Crystal; Space group; System; Functional; Remark; Result
NiSi₂ (110)–Ag (111) interface; -; -; r2SCAN+rVV10; -; "interface separation energy 2.07 J/m^2; work of adhesion (lesser of the work of separation and twice the metal surface energy) 2.07 J/m^2; Young's contact angle 48 degrees; metal–substrate distance 2.23 Å"
GdSnO; P4/nmm; -; DFT-PBEsol; -; "ρa(300 K) 18 micro-ohm cm; ρ (I ∥ c) at 300 K 180 micro-ohm cm"
La₂O₃ (0001)–W (110) interface; -; -; r2SCAN+rVV10; this method failed a lab check: a work of adhesion's change between two substrates; "interface separation energy 1.65 J/m^2; work of adhesion (lesser of the work of separation and twice the metal surface energy) 1.65 J/m^2; Young's contact angle 125 degrees"
Ni₃Rh₄Ir; C2/m; -; DFT-r2SCAN; -; "mean Bader effective charge QB of Ni 0.23 e; mean Bader effective charge QB of Rh -0.11 e; mean Bader effective charge QB of Ir -0.23 e"
non-crystalline SiO (atomic ratio Si:O = 33.3:66.7); -; Si-site Re (Re_Si), mean over sites; DFT-HSE06; "this method failed its lab check; a learned potential made the glass; HSE06 spreads holes too much in silica"; "(+1/+2) level relative to the valence band maximum 1.16 eV; (+1/+2) level's depth below the conduction band minimum 6.33 eV; (0/+1) level relative to the valence band maximum 3.56 eV; (0/+1) level's depth below the conduction band minimum 3.93 eV; (-1/0) level relative to the valence band maximum 5.52 eV; (-1/0) level's depth below the conduction band minimum 1.97 eV"
B1 SrS; -; (110) slab, 8.4 Å film; DFT-r2SCAN; -; surface EA 1.6 eV
Ir(001) on CaWO4(001) (scheelite structure); -; -; r2SCAN+rVV10; -; metal–substrate distance 1.87 Å
SrYPd₄; F4̄3m; -; DFT-r2SCAN; -; "intraband plasma frequency 3.89 eV; root-mean-square Fermi velocity 4.51 ×10⁵ m/s; ρλ 15.7 ×10⁻¹⁶ Ω m²"
LaY₁₅O₂₄; C2; -; DFT-r2SCAN; -; compression modulus 146 GPa
La₃Rh₂IrSn₃; P6̄2m; -; DFT-r2SCAN; -; "number of electrons in occupied 5d states per La atom 2.2; EF-referenced center of mass of the occupied La 5d partial DOS -2.37 eV; number of electrons in occupied 4f states per La atom 0.2; EF-referenced center of mass of the occupied La 4f partial DOS -1.64 eV; number of electrons in occupied 4d states per Rh atom 8.4; EF-referenced center of mass of the occupied Rh 4d partial DOS -2.14 eV"
KUS₃; Pm3̄m; -; r2SCAN+rVV10; -; "me* (DOS) 6.0 m₀; effective density of states in the conduction band at 300 K 3.7e+20 cm^-3; gap to the next-higher conduction band in the same spin channel 0.00 eV; effective mass of holes 0.61 m₀; DOS effective mass m*_DOS (holes) 3.2 m₀; valence-band effective DOS at 300 K 1.4e+20 cm^-3"
C4H12N2O13Sr2; P-1; -; r2SCAN+rVV10; -; "number of electrons in occupied 1s states per H atom 0.5; centre of gravity of the occupied H 1s states with respect to the top of the valence band -5.02 eV"
ScGaO3; R-3; -; DFT-HSE06; -; computed minimum direct energy gap 6.015 eV
Rb₃Na₂US₆; C2/m; -; r2SCAN+rVV10; -; magnetic moment on the uranium atom -0.18 Bohr magnetons
D023 MgAg₃; I4/mmm; -; DFT-r2SCAN; -; "number of electrons in occupied 4d states per Ag atom 9.9; EF-referenced center of mass of the occupied Ag 4d partial DOS -5.11 eV"
corundum-type Al₂O₃ (011̄2)–Os (0001) interface; -; -; r2SCAN+rVV10; this method failed a lab check: a work of adhesion's change between two substrates; "interface separation energy 1.49 J/m^2; work of adhesion (lesser of the work of separation and twice the metal surface energy) 1.49 J/m^2; Young's contact angle 126 degrees"
ZrTiMo₂Ge₂; Pmn2₁; -; DFT-PBEsol; -; E_f -0.6 eV/atom
Sr2CoHfO6; P4/mmm; -; r2SCAN+U; -; "dNN(Co–O) 1.80 Å; dNN(Hf–O) 2.03 Å; dNN(Sr–O) 2.68 Å"
TeO₂ (100)–CuAu (101) interface; -; -; r2SCAN+rVV10; this method failed a lab check: a work of adhesion's change between two substrates; "interface separation energy 0.390 J/m^2; work of adhesion (lesser of the work of separation and twice the metal surface energy) 0.389 J/m^2; Young's contact angle 136 degrees"
Ba₂SrAs₂; P3̄m1; -; WC; -; E_f -1.2 eV/atom
BaIrB; Cmce; -; DFT-r2SCAN; -; "abs(CQ) for B 1.93 MHz; highest ν_NQR(B) 1.11 MHz"
Sr₃MgGa; Cmcm; -; DFT-r2SCAN; -; "Sr 4d PDOS at EF (states/eV/Sr atom) 0.62; Ga 4s PDOS at EF (states/eV/Ga atom) 0.019; Ga 4p PDOS at EF (states/eV/Ga atom) 0.94"
Li₂PtS₂; Immm; -; DFT-r2SCAN; -; energy separation between the two highest valence bands 1.66 eV
BaDy2CoO5; Pnma; -; r2SCAN+U; -; "a-axis hole mass mh,a 26 m₀; hole effective mass along [010] 40 m₀"
Y3Mg3ZnAl2; P-62m; -; DFT-r2SCAN; -; "ε2^inter(0.5 eV) 50; ε2^inter(0.75 eV) 49; ε2^inter(1 eV) 39; ε2^inter(1.25 eV) 33; ε2^inter(1.5 eV) 30; ε2^inter(2 eV) 27"
HfRh₂Cu; P4/mmm; -; DFT (LDA); -; E_f -0.7 eV/atom
ThSeF₂; Pmmn; on the lattice of ThSF2; DFT-PBEsol; -; compression modulus 154 GPa
CdCr2Te4; Fd-3m; -; DFT-r2SCAN; -; compression modulus 54 GPa
LiErS2; R-3m; electrons; r2SCAN + SOC; -; "thermopower at 300 K for a doping level of 1e+18 cm⁻³ -515 μV K⁻¹; thermopower at 300 K for a doping level of 1e+19 cm⁻³ -319 μV K⁻¹; thermopower at 300 K for a doping level of 1e+20 cm⁻³ -140 μV K⁻¹; thermopower at 300 K for a doping level of 1e+21 cm⁻³ -37 μV K⁻¹"
Tl₃Ba₂UTe₆; C2/m; -; r2SCAN+rVV10; -; "electron effective mass along a direction 4° from [100] 2.7 m₀; electron effective mass me* along the b direction 5.5 m₀; effective electron mass at 4° to the ab-plane normal 29 m₀"
Cd₄Hg₂S₄TeSe; P1; +3% biaxial strain in the (001) plane; DFT-PBEsol; -; V/N 28 A^3/atom
C₁₂H₂₀CuN₁₀O₆; P1̄; -; DFT-HSE06; -; computed E_gap 4.2 eV